Simulation summary

- CoICl (#9): r²SCAN+U maximum altermagnetic spin splitting 0.28 eV, mean altermagnetic band splitting 0.070 eV, E(lowest non-altermagnetic order) − E(lowest altermagnetic order) 6.0 meV per magnetic atom
- LiCu₂VS₄ (#111): an independent-particle absorption spectrum (r²SCAN+rVV10, shifted to HSE06's gap) high-frequency dielectric constant ε∞ in the independent-particle approximation 5.98, long-wavelength birefringence in the independent-particle approximation 0.300, zero-frequency IPA refractive index n(0) 2.44, difference in optical absorption threshold between polarizations 0.07 eV, calculated energy of the absorption threshold above the fundamental gap 0.70 eV
- HfFeRu₄Ge₂ (#166): r²SCAN+rVV10 net magnetization 0.51 μ_B/atom
- β1-NiZn (100), no spin: r2SCAN specific surface energy 2.03 J m-2
- InAl₂N₂P (112̄0) (#156), 5.2 Å film: r2SCAN specific surface energy 1.11 J m-2
- wurtzite AlN (P63mc), +2% biaxial strain in the (0001) plane: MEAM (force field) energy difference ΔE with respect to the unstrained lattice 8.468 meV per atom, mean in-plane stress σ∥ (positive = tensile) 5.909 GPa
- α-BiI, gap: HSE06, wavelength: 589, thickness: 500: r²SCAN+D4 with independent particles and HSE06's gap, at 589 nm refractive index at a wavelength of 589 nm 3.72, Δn at 589 nm 0.286
- SrPdGe₃ (#107): linear response in PBEsol EPC constant λ 0.45
- Y₃Ir₂ (#148): r2SCAN D_calc 9.23 g cm⁻³, signed distance to the hull of all other phases (positive above) 13 meV per atom, E_coh 6.15 eV/atom, DOS at EF 0.54 per eV per atom
- Mn3FeCo8Si4 (Pm-3m): r2SCAN calculated energy band gap 0.00 eV
- WSSe, ultrathin sheet, two layers, turned 180°, S over a hollow: MACE-MPA-0+D3(BJ) (machine-learned potential) interlayer binding energy of the bilayer 0.546 J m-2
- Ge₂As₂Te₅ (#164): optB86b-vdW D_calc 6.26 g cm⁻³, signed distance to the hull of all other phases (positive above) 9 meV per atom; vs measured: density 6.3 g/cm³ (trigonal, X-ray density)
- ordered Ge₀.₇₅Si₀.₂₅ (#156), +1.5% biaxial strain in the (0001) plane, other dimensions held: GFN1-xTB (tight binding) lowest zone-center optical phonon frequency (negative if imaginary) 44.02 cm^-1
- tetragonal PtS, -3% biaxial strain in the (001) plane: PET-OMat-S (machine-learned potential) energy difference ΔE with respect to the unstrained lattice 14.52 meV per atom, mean in-plane stress σ∥ (positive = tensile) -4.292 GPa
- La₂AgRuO₆ (#14), transition: Néel: r²SCAN fit to orders Weiss constant from a fit to ordered spin states -44 K
- CdI2-type MnI₂, ultrathin sheet, 3 layers: LDA (remark: not the ground state) cleavage energy Ecl 0.14 J m-2